{"formula": "Gd6TeO12", "sg": "R-3, #148", "xc": "r²SCAN", "Neel temperature [K]": 4.0, "mean field temperature [K]": 11, "Curie Weiss temperature [K]": -27, "magnon bandwidth [meV]": 0.95, "fastest magnon speed [km/s]": 0.34}
{"formula": "film of SrF2(110) on ZnCr2O4(110)", "xc": "r2SCAN+rVV10 with HSE06 band edges", "valence offset (film less substrate) [eV]": -3.82, "conduction offset (film less substrate) [eV]": 0.994}
{"formula": "wurtzite GaSb", "sg": "P63mc", "xc": "r²SCAN", "net magnetic moment [μB/atom]": 0.00}
{"formula": "BaSrPdSi3", "sg": "Fmmm, #69", "xc": "r²SCAN", "reflectance (450 nm) [%]": 34, "reflectance (550 nm) [%]": 33, "reflectance (633 nm) [%]": 37, "reflectance (650 nm) [%]": 38}
{"formula": "Mg2In2SeS4", "sg": "P-3m1", "xc": "r2SCAN+rVV10", "elastic constant (C11) [GPa]": 94.3, "elastic constant (C12) [GPa]": 38.5, "elastic constant (C13) [GPa]": 19.5, "elastic constant (C33) [GPa]": 58.7, "elastic constant (C44) [GPa]": 13.2, "elastic constant (C14) [GPa]": 4.1}
{"formula": "Sr6RhPd", "sg": "C2/m, #12", "xc": "r2SCAN+rVV10", "width of hyperbolic range [eV]": 0.00, "mean interband ε2 from 800 to 2500 nm": 30}
{"formula": "Mn2Co5Ir9", "sg": "P-6m2", "xc": "r²SCAN", "net magnetic moment [μB/atom]": 0.37}
{"formula": "GaSn", "sg": "Pmmn, #59", "xc": "r²SCAN", "plasma frequency [eV]": 8.53, "rms Fermi velocity [×10⁵ m/s]": 12.6, "resistivity times mean free path [×10⁻¹⁶ Ω m²]": 9.08, "lowest plasma frequency [eV]": 5.40, "highest plasma frequency [eV]": 10.53, "resistivity times mean free path along best axis [×10⁻¹⁶ Ω m²]": 6.50}